First-principles data

crystal & space group & system & theory & calculated energy gap [eV] & measured \\
\hline
skutterudite RhAs3 & - & - & PBE & 0.00 & - \\
ZnSe & P42/mnm & - & PBEsol+D3(BJ) & 1.50 & ZnSe (F-43m): band gap = 2.7 eV (p-type) \\
Ga3AlGe4O14 & P1 & - & HSE06 & 4.93 & - \\
Mn2CuNaSe3 & Cmcm & - & r2SCAN & 0.92 & - \\
SrLiSb & Pnma & - & GW (G₀W₀@r²SCAN) & 1.62 & - \\
ReV3 & P4/mmm & - & PBEsol & 0.00 & ReV3 (A15, Pm-3n): band gap = 0 eV (a metal, no gap) \\
Al5Ni3Be4O16 & P1 & - & HSE06 & 2.17 & - \\
Ir4YCa & F-43m & +3% equibiaxial strain in (001), other strain components zero & r2SCAN & 0.00 & - \\
triclinic WO3 & P-1 & - & HSE06 & 3.18 & band gap = 2.6 eV (δ (triclinic), before transition to ε phase near -40 C) \\
CaAs & P-62m & - & HSE06 & 0.38 & - \\
XeF4 & P21/c & - & HSE06 & 4.91 & - \\
RhMgNaH6 & F-43m & - & HSE06 & 3.99 & - \\